IrAl<sub>3</sub> (space group P6<sub>3</sub>/mmc, no. 194) / r²SCAN / occupation n_5d per Ir atom: 8.2 / mean energy of the filled iridium 5d states measured from the Fermi level: -4.49 eV / occupation n_3p per Al atom: 2.2 / mean energy of the filled aluminum 3p states measured from the Fermi level: -5.09 eV
lutetium oxide (110)/magnesium titanate (10-14) interface / r2SCAN+rVV10 / ideal work of separation (W<sub>sep</sub>): 1.74 J/m^2 / shortest distance across the interface: 1.86 Å / interfacial dipole: -1.61 eV
Fe3Co (space group I4/mmm), (101) surface, ending in half a plane of Fe over Fe, Fe and Co / r²SCAN / local moment on the iron atoms nearest the surface: 3.10 μ_B / local moment on the cobalt atoms nearest the surface: 1.93 μ_B
amorphous SiO<sub>2</sub>–La<sub>2</sub>O<sub>3</sub>–B<sub>2</sub>O<sub>3</sub> (78.8 mol% SiO<sub>2</sub>, 18.2 mol% La<sub>2</sub>O<sub>3</sub>, 3 mol% B<sub>2</sub>O<sub>3</sub>) / r2SCAN+rVV10 (remark: a learned potential made the glass; this method failed its lab check; its conductivities tend to be low) / 600 K thermal conductivity by the Allen-Feldman (AF) method: 0.748 W/mK
TlSn2Cl5 (space group I4/mcm) / r2SCAN+rVV10 / √⟨u²⟩ per Cartesian component for Tl at 0 K: 0.049 Å / √⟨u²⟩ per Cartesian component for Sn at 0 K: 0.053 Å / √⟨u²⟩ per Cartesian component for Cl at 0 K: 0.066 Å
B2 PbTe, at a pressure of 3 GPa / r2SCAN+SOC / DOS within ~0.2 eV of E<sub>F</sub>: 0.660 states/eV per atom / Fermi-surface average of v<sub>F</sub>: 5.710 10⁵ m/s
Ti<sub>3</sub>Fe<sub>2</sub>Ru (space group P4/mmm, no. 123) / r²SCAN / Ti 3d partial density of states at the Fermi level per eV per Ti atom: 0.25 / Fe 3d partial density of states at the Fermi level per eV per Fe atom: 0.44 / Ru 4d partial density of states at the Fermi level per eV per Ru atom: 0.11
Mg<sub>4</sub>Sc<sub>3</sub>Si<sub>8</sub>O<sub>24</sub> (space group P2, no. 3) / r²SCAN / occupation n_3d per Sc atom: 1.3 / mean energy of the filled scandium 3d states measured from the Fermi level: -6.69 eV / occupation n_3p per Si atom: 0.8 / mean energy of the filled silicon 3p states measured from the Fermi level: -9.65 eV / occupation n_2p per O atom: 4.9 / mean energy of the filled oxygen 2p states measured from the Fermi level: -7.97 eV
Sr<sub>3</sub>CoIrO<sub>6</sub> (space group C2/c, no. 15) / r2SCAN+U / √⟨u²⟩ per Cartesian component for Sr at 0 K: 0.038 Å / √⟨u²⟩ per Cartesian component for Co at 0 K: 0.046 Å / √⟨u²⟩ per Cartesian component for Ir at 0 K: 0.026 Å / √⟨u²⟩ per Cartesian component for O at 0 K: 0.058 Å
Y<sub>8</sub>Si<sub>3</sub>SeS<sub>4</sub> (space group R-3m, no. 166) / r²SCAN / D(E<sub>F</sub>): 0.22 per eV per atom
Hf<sub>2</sub>GaC (space group P6<sub>3</sub>/mmc, no. 194) / r²SCAN / intrinsic resistivity at 300 K: 19 uOhm cm
PaSbO<sub>5</sub> (space group C2/c, no. 15), V<sub>O</sub> (q = 0) center / r2SCAN with the RPA's correction / RPA-corrected oxygen vacancy formation energy: 3.85 eV
CsLiHgS<sub>2</sub> (space group Cmme, no. 67), V<sub>Cs</sub> center, in the growth limit that most favours this defect / r2SCAN+rVV10 with HSE06 band edges (remark: further charges may be stable) / E<sub>form</sub> (E<sub>F</sub> at midgap): 0.68 eV
Rb3Gd(BO3)2 (space group P-3m1) / HSE / calculated band-gap energy: 4.4 eV
MgLu<sub>3</sub>O (space group Pm-3m, no. 221) / r²SCAN (remark: without LO-TO splitting) / highest phonon wavenumber at q = 0 (without LO–TO splitting): 367 cm^-1
BaAg<sub>2</sub>O<sub>4</sub> (space group I4<sub>1</sub>/a, no. 88), calculated at 600 K / r²SCAN / cubic anharmonicity of the forces at classical thermal amplitudes as a percentage of the harmonic term: 23 / 100 × τ<sub>4ph</sub>⁻¹/τ<sub>total</sub>⁻¹ for heat-carrying modes: 9 / tunnelling contribution as a percentage of thermal conductivity: 8
Ca4MgAu (space group F-43m) / r²SCAN / √⟨u²⟩ per Cartesian component for Ca at 0 K: 0.062 Å / √⟨u²⟩ per Cartesian component for Mg at 0 K: 0.071 Å / √⟨u²⟩ per Cartesian component for Au at 0 K: 0.046 Å
La<sub>4</sub>SbP<sub>2</sub>S (space group P2/m, no. 10) / GGA-PBEsol / frequency of the lowest Γ-point optical mode (negative values denote imaginary frequencies): 79.09 cm^-1
BiTa3S6 (space group P6322) / HSE (remark: with spin-orbit coupling) / decomposition energy (negative if stable): 35 meV atom⁻¹
ordered Si<sub>0.5</sub>Ge<sub>0.25</sub>Sn<sub>0.25</sub> (space group R-3m, no. 166) / r²SCAN / frequency of the lowest Γ-point optical mode (negative values denote imaginary frequencies): 55.23 cm^-1
CuTeF<sub>6</sub> (space group P-1, no. 2) / r2SCAN+U / E_above_hull: 119 meV atom⁻¹ / ρ: 4.47 g/cm^3 / formation energy E<sub>f</sub> calculated with spin–orbit coupling (SOC): -1.979 eV/atom
TbHg2 (space group P6/mmm) / r2SCAN+D4 / E<sub>f</sub>: -0.5 eV/atom
La<sub>2</sub>MgAu<sub>4</sub>Al<sub>3</sub> (space group P-4m2, no. 115) / r²SCAN / bulk modulus K: 93 GPa
Rb<sub>4</sub>OTe (space group Cmcm, no. 63) / r2SCAN+rVV10 / cell volume per atom: 35 A^3/atom